| Crystal | Space group | Theory | L* (CIELAB colour) | a* value | b* (CIELAB color) | Chroma in the CIE L*a*b* colour space |
|---|---|---|---|---|---|---|
| hexagonal Pd6Ca2As3 | P-62m | r²SCAN | 78 | 0.00 | -1 | 1 |